{"formula": "Al12FeNi", "sg": "Amm2", "xc": "r2SCAN", "Curie-Weiss temperature θCW [K]": 0.16}
{"formula": "F4NiRb2", "sg": "I4/mmm", "case": "300 K", "xc": "r2SCAN+U", "phonon frequency below which 50% of the heat is carried [cm-1]": 40, "phonon frequency below which 90% of the heat is carried [cm-1]": 161}
{"formula": "Hg6ZnS2Se5", "sg": "R3m", "xc": "PBEsol", "remark": "without LO-TO splitting", "highest Γ-point phonon frequency [cm-1]": 259}
{"formula": "RbSe2Tb (10-14)", "sg": "R-3m", "case": "Se termination above RbTb", "xc": "r2SCAN+rVV10", "remark": "4f levels left out", "half the trace of the surface stress tensor (tensile positive) [N/m]": 0.5}
{"formula": "As2Os2Sr", "sg": "I4/mmm", "xc": "r2SCAN", "ΔEf [eV atom⁻¹]": -0.41}
{"formula": "B7Mg", "sg": "Imma", "xc": "PBEsol", "calculated minimum direct band gap [eV]": 1.77}
{"formula": "Br11Ge5K", "sg": "C2/m", "xc": "r2SCAN+rVV10", "⟨V_Bader⟩(K) [Å^3]": 24.3, "⟨V_Bader⟩(Ge) [Å^3]": 18.9, "⟨V_Bader⟩(Br) [Å^3]": 36.6}
{"formula": "Cl8Ge2PuRb", "sg": "P-1", "xc": "r2SCAN+U", "ΔEf [eV atom⁻¹]": -1.60}